Task: estimate the DFT-LDA result for Ca1 Cl6 Ni1 [R-3, no. 148].
Answer: unit cell volume (hexagonal axes, 24 atoms) 498.1 Å³

Q: What does DFT-LDA give for Nb1 Rh1 [P4/mmm, no. 123]?
A: The unit cell volume is 30.05 Å³, the number of formula units Z is 1 and the volume per atom is 15.02 Å³.

Q: What does PET-OMAD-S (machine-learned potential) give for Ca2 Mg1 Pd2 [Immm, no. 71]?
A: The unit cell volume is 220.4 Å³ and the number of formula units Z is 2.

Q: What does PET-OMat-S (machine-learned potential) give for C2 Si3 Sn3 [P3m1, no. 156]?
A: The unit cell volume is 146.8 Å³, the number of atoms in the cell is 8 and the volume per atom is 18.35 Å³.

Q: What does r2SCAN+rVV10 give for C16H18O2 [Fdd2, no. 43]?
A: The unit cell volume is 2546 Å³, the number of atoms in the cell is 288 and the volume per atom is 8.840 Å³.

Task: estimate the GGA-PBEsol result for Zr2PdSi2 [Immm].
Answer: unit cell volume (10 atoms) 166.4 Å³

Q: What does HSE06 hybrid DFT give for At2 Ba1 Cd1 H2 O2 [Cm, no. 8]?
A: The unit cell volume is 414.6 Å³ and the number of atoms in the cell is 16.

Q: What does PET-OMAD-S (machine-learned potential) give for Ge1 Si5 W3 [C2, no. 5]?
A: The unit cell volume (18 atoms) is 244.6 Å³.

Q: What does MACE-MPA-0 (machine-learned potential) give for Nb3 O8 Ti1 [Cmmm, no. 65]?
A: The unit cell volume is 284.5 Å³ and the number of formula units Z is 2.

Task: estimate the HSE06 hybrid DFT result for In1 La1 O1 Se2 [P4/nmm, no. 129].
Answer: unit cell volume 229.9 Å³, number of formula units Z 2 and volume per atom 22.99 Å³

Q: What does GGA-PBEsol give for Al5 As6 Ga1 [C222, no. 21]?
A: The unit cell volume is 547.6 Å³ and the number of atoms in the cell is 24.

Task: estimate the vdW-DF-cx result for N1 Sc2 [P-3m1, no. 164].
Answer: unit cell volume (Z = 1) 47.65 Å³